crystal	space group	theory	result
Na3AgCl3Br	Pm-3m	AM05	direction-averaged optical dielectric constant 3.231; n_avg (long-wavelength limit, mean over directions) 1.797; extraordinary minus ordinary refractive index 0.000
ScNbPt2Sn2	Pmn21	r²SCAN	ΔEf -0.9 eV/atom
MnTiF6·6H2O	R-3	r²SCAN+U+rVV10	Curie transition temperature 0.41 K; mean-field ordering temperature 0.57 K; Curie-Weiss temperature θCW 0.57 K; width of the magnon spectrum 0.12 meV; magnon stiffness constant D 0.40 meV Å²; exchange stiffness constant 0.00 pJ/m
AlSc5	No. 123	r²SCAN	NN Sc–Al separation 2.96 angstrom; NN Sc–Sc separation 3.23 angstrom